{"compound": "GaMo₄Se₄S₄", "space_group": "F-43m", "method": "r2SCAN", "volume of the conventional unit cell (52 atoms) [Å³]": 1034, "volume per atom [Å³]": 19.89}
{"compound": "zirconium tin carbide MAX phase", "method": "PBEsol", "volume of the unit cell (8 atoms) [Å³]": 140.7}
{"compound": "Au2AgIn", "space_group": "I4/mmm", "method": "PBEsol", "cell volume V [Å³]": 142.6, "number of atoms in the cell": 8}
{"compound": "orthorhombic perovskite sodium trifluoromanganate", "method": "r2SCAN+U", "volume of the conventional unit cell [Å³]": 252.6, "number of formula units Z": 4, "volume per atom [Å³]": 12.63}
{"compound": "Ca₂BiNbO₆", "space_group": "I4/m", "method": "SevenNet-l3i5 (machine-learned potential)", "volume of the unit cell (20 atoms) [Å³]": 289.8}
{"compound": "In₂Sc₃BN₆", "space_group": "Pm", "method": "r2SCAN", "cell volume [Å³]": 140.6, "number of formula units Z": 1, "volume per atom [Å³]": 11.72}
{"compound": "PdSi", "space_group": "F-43m", "method": "HISS", "cell volume V (Z = 4) [Å³]": 156.7, "volume per atom [Å³]": 19.59}
{"compound": "Mg₆SSeTe₄", "space_group": "P3m1", "method": "r2SCAN", "unit cell volume [Å³]": 364.8, "number of atoms in the cell": 12}
{"compound": "Fe₂CoNi", "space_group": "Pmmm", "method": "PBEsol", "volume of the unit cell [Å³]": 43.12, "number of atoms in the cell": 4, "volume per atom [Å³]": 10.78}
{"compound": "HfNb₂B₄", "space_group": "Immm", "method": "r2SCAN", "unit cell volume [Å³]": 150.6, "number of atoms in the cell": 14, "volume per atom [Å³]": 10.76}
{"compound": "CoCu₃", "space_group": "Cmmm", "method": "PBEsol", "cell volume (Z = 2) [Å³]": 89.12}
{"compound": "Ir₂BiO₆", "space_group": "P-31m", "method": "r2SCAN", "remark": "not the ground state", "cell volume V [Å³]": 115.3, "number of atoms in the cell": 9}
{"compound": "Pt₁₀CuNi", "space_group": "P2/m", "method": "EAM (force field)", "volume of the unit cell (12 atoms) [Å³]": 176.2}
{"compound": "CaYPd₄Ga₂", "space_group": "P-6m2", "method": "PBEsol", "volume of the unit cell (Z = 1) [Å³]": 147.7, "volume per atom [Å³]": 18.46}
{"compound": "Ta₄HfW₅", "space_group": "P4/mmm", "method": "mBEEF", "volume of the unit cell (Z = 1) [Å³]": 164.6, "volume per atom [Å³]": 16.46}
{"compound": "Ra₂SbCl", "space_group": "R-3m", "method": "r2SCAN+rVV10", "unit cell volume (hexagonal axes, Z = 3) [Å³]": 506.6}
{"compound": "NaHgI", "space_group": "I4/mmm", "method": "r2SCAN+rVV10", "volume of the conventional unit cell (12 atoms) [Å³]": 377.6}
{"compound": "BaB6", "space_group": "Pm-3m", "method": "HSE06+D3", "volume of the unit cell (7 atoms) [Å³]": 75.04}
{"compound": "Ga2NAs", "space_group": "P-4m2", "method": "PBE", "unit cell volume [Å³]": 68.82, "number of atoms in the cell": 4, "volume per atom [Å³]": 17.20}
{"compound": "InSe2", "space_group": "C2/m", "method": "r2SCAN+rVV10", "volume of the conventional unit cell (12 atoms) [Å³]": 313.3}
{"compound": "CsRbAgF₆", "space_group": "I-4m2", "method": "r2SCAN", "unit cell volume (Z = 2) [Å³]": 347.2}
{"compound": "KCdBiCl₆", "space_group": "P312", "method": "HSE06", "conventional cell volume (Z = 1) [Å³]": 291.9, "volume per atom [Å³]": 32.43}
{"compound": "rock-salt InN", "space_group": "Fm-3m", "method": "PBE", "unit cell volume (8 atoms) [Å³]": 104.5}
{"compound": "MgCdZnSe3", "space_group": "Cm", "method": "r2SCAN", "unit cell volume [Å³]": 310.0, "number of atoms in the cell": 12}